Calculated properties

| Compound | Symmetry | Method | Result |
|---|---|---|---|
| KCu₂As₂ | I4/mmm, #139 | SG4 | volume of the conventional unit cell (Z = 2) 182.4 Å³ |
| AuAlNI | R3m, #160 | r²SCAN+D3(BJ) | unit cell volume (hexagonal axes) 246.0 Å³; number of atoms in the cell 12 |